hexagonal Ga₉Rh₂Ba (space group No. 191) by r²SCAN => R at λ = 450 nm 62 %, R at λ = 550 nm 62 %, R at λ = 633 nm 66 %, R at λ = 650 nm 66 %
orthorhombic SnBa₃O (space group No. 74) by r2SCAN+rVV10 => R at λ = 450 nm 33 %, R at λ = 550 nm 39 %, R at λ = 633 nm 40 %, R at λ = 650 nm 39 %
tetragonal InIr₄Y₂Si₃ (space group No. 115) by r²SCAN => R at λ = 450 nm 50 %, R at λ = 550 nm 49 %, R at λ = 633 nm 53 %, R at λ = 650 nm 54 %
Sc4Co3Pt (space group R-3m) by r²SCAN => R at λ = 450 nm 45 %, R at λ = 550 nm 48 %, R at λ = 633 nm 51 %, R at λ = 650 nm 50 %
Mg2Au3Zn4 (space group C2/m) by r²SCAN => R at λ = 450 nm 71 %, R at λ = 550 nm 75 %, R at λ = 633 nm 75 %, R at λ = 650 nm 75 %
orthorhombic W₃ScB₄ (space group No. 25) by r²SCAN => R at λ = 450 nm 50 %, R at λ = 550 nm 55 %, R at λ = 633 nm 59 %, R at λ = 650 nm 58 %
WMo2Cr (space group P4/mmm) by r²SCAN => R at λ = 450 nm 58 %, R at λ = 550 nm 60 %, R at λ = 633 nm 58 %, R at λ = 650 nm 58 %
orthorhombic Cu₃Pd₂La₃ (space group No. 63) by r²SCAN => R at λ = 450 nm 44 %, R at λ = 550 nm 45 %, R at λ = 633 nm 54 %, R at λ = 650 nm 57 %
orthorhombic SnGa₂Ba₃Ge (space group No. 44) by r²SCAN => R at λ = 450 nm 45 %, R at λ = 550 nm 45 %, R at λ = 633 nm 42 %, R at λ = 650 nm 43 %
orthorhombic PdIrRhTa (space group No. 47) by r²SCAN => R at λ = 450 nm 62 %, R at λ = 550 nm 62 %, R at λ = 633 nm 57 %, R at λ = 650 nm 56 %
tetragonal Bi₂ZnCa (space group No. 139) by r2SCAN+rVV10 => R at λ = 450 nm 62 %, R at λ = 550 nm 47 %, R at λ = 633 nm 43 %, R at λ = 650 nm 42 %
orthorhombic Zn₂AuBa (space group No. 63) by r²SCAN => R at λ = 450 nm 52 %, R at λ = 550 nm 57 %, R at λ = 633 nm 61 %, R at λ = 650 nm 62 %
CrFeAlB2 (space group Amm2) by r²SCAN => R at λ = 450 nm 48 %, R at λ = 550 nm 46 %, R at λ = 633 nm 50 %, R at λ = 650 nm 51 %
monoclinic Zn₅Au₂Ag₅ (space group No. 12) by r²SCAN => R at λ = 450 nm 60 %, R at λ = 550 nm 74 %, R at λ = 633 nm 84 %, R at λ = 650 nm 85 %
Hf2FeCo3 (space group R-3m) by r²SCAN => R at λ = 450 nm 58 %, R at λ = 550 nm 59 %, R at λ = 633 nm 61 %, R at λ = 650 nm 61 %
trigonal Y₃P₂S (space group No. 164) by r²SCAN => R at λ = 450 nm 29 %, R at λ = 550 nm 25 %, R at λ = 633 nm 19 %, R at λ = 650 nm 17 %